Computed values

| crystal | symmetry | method | result | measured |
|---|---|---|---|---|
| BiV2O6 | P-1 | r2SCAN+U | elastic modulus c45 -0.3 GPa; elastic modulus c46 7.6 GPa; elastic modulus c56 -5.3 GPa | - |
| monoclinic CdPu₂O₈ | #12 | r²SCAN | energy above hull (E_hull) 153 meV atom⁻¹; atomisation energy per atom 4.79 eV/atom; mass per unit volume 7.37 g/cc; ΔH_f (incl. SOC) -2.119 eV/atom | - |
| VO2 | P21/c | r2SCAN+U | energy above hull (E_hull) 25 meV atom⁻¹; mass per unit volume 4.46 g/cc | VO2 (tetragonal, P42/mnm): density = 4.65 g/cm³ (theoretical density) |
| tetragonal TiMnCo₂Ir₂Al₂ | #115 | r²SCAN | shear modulus 107 GPa; tensile modulus 274 GPa; ν 0.28; mass per unit volume 10.5 g/cc; bulk modulus −V(∂P/∂V) 207 GPa; universal elastic anisotropy index 0.68 | - |